A C-on-N substitution in Ag3NSeO3 (R3c, rhombohedral) was studied in r2SCAN with HSE06 band edges, where its charge-state transition level (0/−1) referenced to the VBM equals 1.25 eV and its charge-state transition level (0/−1) under the CBM equals 0.61 eV.
Within r2SCAN+rVV10, Sr2NiGa (R3m, rhombohedral) is found to have a plasma frequency ω_p of 3.84 eV, an RMS Fermi velocity of 4.50 ×10⁵ m/s, a ρ_0λ product of 16.1 ×10⁻¹⁶ Ω m², a minimum plasma frequency of 2.86 eV, a largest principal plasma frequency of 4.25 eV and a ρλ product along the best axis of 13.6 ×10⁻¹⁶ Ω m².
a-W51Y20P17Al12 was studied in r²SCAN (remark: a learned potential made the glass; the alloy has partly unmixed), where its harmonic lattice specific heat C_V at 100 K equals 0.129 J/(g K), its harmonic lattice specific heat C_V at 150 K equals 0.161 J/(g K), its harmonic lattice specific heat C_V at 200 K equals 0.178 J/(g K), its harmonic lattice specific heat C_V at 250 K equals 0.187 J/(g K), its harmonic lattice specific heat C_V at 300 K equals 0.193 J/(g K) and its harmonic lattice specific heat C_V at 400 K equals 0.199 J/(g K).
Within r2SCAN+rVV10 with HSE06 band edges, the Ca4Bi2O(001)/GdNbO4(110) heterojunction (remark: 4f levels left out) is found to have a valence-band offset (film minus the substrate) of 4.81 eV and a conduction-band offset (film minus the substrate) of 0.54 eV.
YVO4 (I41/amd) (-4.5% biaxial strain in the (001) plane) was studied in DD-r2SCANH, where its calculated direct band gap equals 5.454 eV. Experimentally, unstrained YVO4 (I41/amd) has a band gap of 3.5 eV (host of activated phosphor).
Rh2SnAs (P21/m, monoclinic) was studied in r²SCAN, where its interband imaginary permittivity ε″ at 3 eV equals 13 and its interband imaginary permittivity ε″ at 5 eV equals 12.
Within r2SCAN+rVV10, Fm-3m Pt(111) on R-3c Al2O3(0001) is found to have a d_min (film–substrate) of 2.48 Å and an interface dipole of 1.56 eV.
Sr4TlSn3 (Pmm2, orthorhombic) was studied in r²SCAN, where its PDOS(E_F) of strontium 4d orbitals per eV per atom of Sr equals 0.25, its PDOS(E_F) of thallium 6s orbitals per eV per atom of Tl equals 0.014, its PDOS(E_F) of thallium 6p orbitals per eV per atom of Tl equals 0.38, its PDOS(E_F) of tin 5s orbitals per eV per atom of Sn equals 0.015 and its PDOS(E_F) of tin 5p orbitals per eV per atom of Sn equals 0.17.
Within HSE06, La5PdSe8 (I-4) is found to have a highest Pd on-site moment magnitude within atom-centered spheres of 0.64 Bohr magnetons.
Zr4SiC2P (P-6m2, hexagonal) was studied in PBEsol, where its density of electronic states g(E) within roughly 0.2 eV on either side of the Fermi level equals 0.355 states/eV per atom, its VRH shear modulus G equals 110.4 GPa, its isotropic Young's modulus in the Voigt–Reuss–Hill (VRH) scheme equals 272.6 GPa, its C11 equals 288.2 GPa, its C12 equals 92.20 GPa and its C13 equals 118.3 GPa.
Within r2SCAN+U, TaV2O6 (Amm2, orthorhombic) is found to have a Curie transition temperature of 151 K, a T_MF of 246 K, an asymptotic Curie temperature of 221 K, a magnon bandwidth of 175 meV, a spin-wave exchange stiffness D of 152 meV Å² and an exchange stiffness of 1.9 pJ/m.
BaCa6O(AsO4)4 (R-3m, rhombohedral) was studied in r2SCAN shifted to the HSE06 gap, where its static refractive index n(0) equals 1.75, its electronic dielectric constant equals 3.06, its optical constant n at 589 nm equals 1.77, its optical birefringence (λ → ∞) equals 0.013, its birefringence at 589 nm equals 0.013 and its Abbe value equals 48.
Ti4RhGa3 (P4/mmm, tetragonal) was studied in r²SCAN, where its EFG V_zz (Rh) equals -8.30 ×10²¹ V/m² and its rhodium electric field gradient (EFG) asymmetry parameter equals 0.00.
TiFe4Pt (F-43m, cubic) was studied in r²SCAN, where its N(E_F) equals 0.95 per eV per atom.
Ag2RhIn (P4/mmm) was studied in r²SCAN, where its bulk resistivity times mean free path along the axis where the product is largest equals 29.1 ×10⁻¹⁶ Ω m².
MgAg5Au6 (Cmmm, orthorhombic) was studied in r²SCAN, where its L* (CIELAB colour) equals 91, its CIELAB a* equals 1, its color parameter b* equals 20 and its C*_ab equals 20.
Holes in the valence band of TbH2Br (R-3m, rhombohedral) was studied in HSE06, where its Seebeck coefficient S at T = 600 K and doping concentration 1e+18 cm⁻³ equals 481 μV K⁻¹, its Seebeck coefficient S at T = 600 K and doping concentration 1e+19 cm⁻³ equals 283 μV K⁻¹ and its Seebeck coefficient S at T = 600 K and doping concentration 1e+20 cm⁻³ equals 95 μV K⁻¹.
Within r²SCAN, KRhF6 (R-3, rhombohedral) is found to have a specific heat capacity at constant volume c_V (T = 298 K) of 0.650 J/(g K).
Within optB88-vdW, La2Y2GePTe2 (Cmmm) (3 + 3 superlattice) is found to have a density of electronic states g(E) within roughly 0.4 eV on either side of the Fermi level of 0.323 states/eV per atom.
LaPdScTe3 (P21/m, monoclinic) was studied in r2SCAN+rVV10, where its cell volume per atom equals 27.1 Å^3/atom.
Within r2SCAN+D3(BJ), Br2ICl (C2/m) (-1.5% biaxial strain in the (001) plane) (remark: without LO-TO splitting) is found to have an ω_max(Γ) of 261 1/cm.
Within r²SCAN, Zr2PdGa8 (P4/mmm) is found to have an unscreened Drude plasma energy of 4.97 eV, a smallest eigenvalue of the unscreened plasma frequency tensor of 3.39 eV, a lowest volume plasmon energy E_p of 14.90 eV, a plasmonic figure of merit −ε′/ε″ at 633 nm of 0.13, an α_s (opaque sample) of 34 % and a light transmittance τ_v of a 10 nm layer of 20 %.
Within r²SCAN, MgZn4Ga (F-43m, cubic) is found to have a plasma frequency ω_p of 8.10 eV, an RMS Fermi velocity of 12.0 ×10⁵ m/s and a ρ_0λ product of 9.39 ×10⁻¹⁶ Ω m².
Within r²SCAN, BaCeMoN4 (P21/m, monoclinic) is found to have an electron effective mass of 23.00 m₀.